DFT results

Ag2Ca6SbTe9 (P-31m) was studied in DFT (r2SCAN), where its shear modulus equals 6 GPa and its Young's modulus equals 17 GPa.
CdNi6Y12 (Im-3) was studied in DFT (r2SCAN), where its shear modulus equals 26 GPa and its Young's modulus equals 68 GPa.
Within DFT (r2SCAN), Sr21In8Pb7 (Fm-3m) is found to have a shear modulus of 17.2 GPa, a Young's modulus of 43.2 GPa, a Poisson ratio of 0.26, a density of 5.16 g/cm³, a hydrostatic bulk modulus of 29.5 GPa and a universal anisotropy index of 0.15.
Ga9Ru5Sm2 (I4/mmm) was studied in DFT (r2SCAN), where its shear modulus equals 85.3 GPa, its Young's modulus equals 215 GPa, its Poisson ratio equals 0.26, its density equals 9.30 g/cm³, its hydrostatic bulk modulus equals 149 GPa and its universal anisotropy index equals 0.12.
Ga3Zn3Nb2 (Pmmm) was studied in DFT (r2SCAN), where its shear modulus equals 80.5 GPa, its Young's modulus equals 202 GPa, its Poisson ratio equals 0.26, its density equals 8.12 g/cm³, its hydrostatic bulk modulus equals 138 GPa and its universal anisotropy index equals 0.02.
Within DFT (r2SCAN), AlLaBa3GeO8 (P2_1) is found to have a shear modulus of 41 GPa and a Young's modulus of 105 GPa.
Within r2SCAN+U, MgCu2O3 (Pmmn) is found to have a shear modulus of 70 GPa and a Young's modulus of 174 GPa.
Mg15Sb (P-6m2) was studied in DFT (r2SCAN), where its shear modulus equals 19.9 GPa, its Young's modulus equals 51.4 GPa, its Poisson ratio equals 0.29, its density equals 2.23 g/cm³, its hydrostatic bulk modulus equals 41.4 GPa and its universal anisotropy index equals 0.16.
Within DFT (r2SCAN), YBO2Te (Cmc2_1) is found to have a shear modulus of 18.3 GPa, a Young's modulus of 48.2 GPa, a Poisson ratio of 0.32, a density of 4.05 g/cm³, a hydrostatic bulk modulus of 39.5 GPa and a universal anisotropy index of 18.
Pt4HfLa2Si3 (P-4m2) was studied in DFT (r2SCAN), where its shear modulus equals 42.3 GPa, its Young's modulus equals 116 GPa, its Poisson ratio equals 0.37, its density equals 11.4 g/cm³, its hydrostatic bulk modulus equals 145 GPa and its universal anisotropy index equals 0.58.
Within DFT (r2SCAN), Mo2WTa3 (P4/mmm) is found to have a shear modulus of 76.5 GPa, a Young's modulus of 208 GPa, a Poisson ratio of 0.36, a density of 15.2 g/cm³, a hydrostatic bulk modulus of 246 GPa and a universal anisotropy index of 0.40.
CrBaF7 (P2_1/c) was studied in DFT (r2SCAN), where its shear modulus equals 6 GPa and its Young's modulus equals 16 GPa.